compound, space group, method, net moment [μB/formula unit]
PdAuH, R3m, r2SCAN meta-GGA, 0.00